Computed values

PET-OMat-S (machine-learned potential) predicts that orthorhombic TaTiMo₂P₄ (Amm2, orthorhombic) has a unit-cell volume of 240.2 Å³ and a number of atoms in the cell of 16.
r2SCAN meta-GGA predicts that Pb5STe4 (Imm2) has a unit-cell volume of 674.7 Å³ and a number of formula units Z of 2.
MACE-MPA-0 (machine-learned potential) gives orthorhombic Mg₅ZnO₆ (Cmmm, orthorhombic) a unit-cell volume (Z = 2) of 233.6 Å³ and a volume per atom of 9.733 Å³.
SevenNet-l3i5 (machine-learned potential) predicts that monoclinic Cd₃Sc₃As₃Se₂S (Cm, monoclinic) has a unit-cell volume (Z = 2) of 694.6 Å³.
PET-OMAD-S (machine-learned potential) gives trigonal Al₂BP₃ (P3m1, trigonal) a unit-cell volume of 104.4 Å³ and a number of atoms in the cell of 6.
DFT (PBE) gives monoclinic W₂SiGeO₈ (Pm, monoclinic) a unit-cell volume of 121.4 Å³ and a number of formula units Z of 1.
r2SCAN meta-GGA gives cubic V₂MoOs (Fm3̄m, cubic) a unit-cell volume (Z = 4) of 221.6 Å³.
PET-OMAD-S (machine-learned potential) gives CaAs2O6 (P-31m) a unit-cell volume of 105.7 Å³ and a number of atoms in the cell of 9.